First-principles data

Compound, Symmetry, Functional, Result
Li2Pd3P, R-3m, r²SCAN, interband ε2 (0.5 eV) 50; interband ε2 (0.75 eV) 30; interband ε2 (1 eV) 16; interband ε2 (1.25 eV) 11; interband ε2 (1.5 eV) 9.4; interband ε2 (2 eV) 12
YSc₂Te₄, No. 12, r2SCAN+rVV10, interband ε2 (3 eV) 6.9; interband ε2 (5 eV) 7.4
Sc₆Al₂C, No. 225, r²SCAN, interband ε2 (0.5 eV) 46; interband ε2 (0.75 eV) 25; interband ε2 (1 eV) 17; interband ε2 (1.25 eV) 25; interband ε2 (1.5 eV) 20; interband ε2 (2 eV) 15
Zr₄BiAs₂P, No. 187, r²SCAN, interband ε2 (0.5 eV) 56; interband ε2 (0.75 eV) 46; interband ε2 (1 eV) 38; interband ε2 (1.25 eV) 31; interband ε2 (1.5 eV) 26; interband ε2 (2 eV) 18
TaMnNi2, P4/mmm, r²SCAN, interband ε2 (0.5 eV) 25; interband ε2 (0.75 eV) 29; interband ε2 (1 eV) 30; interband ε2 (1.25 eV) 33; interband ε2 (1.5 eV) 36; interband ε2 (2 eV) 29
Y4PtSe3, I4/mmm, r²SCAN, interband ε2 (0.5 eV) 45; interband ε2 (0.75 eV) 16; interband ε2 (1 eV) 11; interband ε2 (1.25 eV) 7.6; interband ε2 (1.5 eV) 7.3; interband ε2 (2 eV) 7.0
SrNi₂Zn, No. 166, r²SCAN, interband ε2 (3 eV) 7.6; interband ε2 (5 eV) 2.4
Y₂CoC, No. 71, r2SCAN+rVV10, interband ε2 (0.5 eV) 23; interband ε2 (0.75 eV) 23; interband ε2 (1 eV) 23; interband ε2 (1.25 eV) 23; interband ε2 (1.5 eV) 22; interband ε2 (2 eV) 14
Ni₄AlSi₂, No. 11, r²SCAN, interband ε2 (3 eV) 10; interband ε2 (5 eV) 10
HfRh₄Zn₃, No. 123, r²SCAN, interband ε2 (0.5 eV) 30; interband ε2 (0.75 eV) 29; interband ε2 (1 eV) 26; interband ε2 (1.25 eV) 20; interband ε2 (1.5 eV) 21; interband ε2 (2 eV) 20
Sr₂Ag₃Au₂, No. 12, r²SCAN, interband ε2 (0.5 eV) 41; interband ε2 (0.75 eV) 36; interband ε2 (1 eV) 26; interband ε2 (1.25 eV) 22; interband ε2 (1.5 eV) 19; interband ε2 (2 eV) 12
Sr₂In₂Bi₂P, No. 12, r2SCAN+rVV10, interband ε2 (3 eV) 11; interband ε2 (5 eV) 5.7